DFT results

KNbO3/AgTaO3 heterojunction, pseudomorphic on SrTiO3(001) | a dielectric-dependent hybrid with spin–orbit coupling | Ev(KNbO3) - Ev(AgTaO3): -0.570 eV | theoretical band gap of KNbO3: 2.983 eV | theoretical band gap of AgTaO3: 3.285 eV
K0.5Na0.5TaO3/CaHf0.75Ti0.25O3 heterojunction, pseudomorphic on CaHf0.75Ti0.25O3(001) | a dielectric-dependent hybrid with spin–orbit coupling | Ev(K0.5Na0.5TaO3) - Ev(CaHf0.75Ti0.25O3): 0.119 eV | theoretical band gap of K0.5Na0.5TaO3: 3.934 eV | theoretical band gap of CaHf0.75Ti0.25O3: 5.063 eV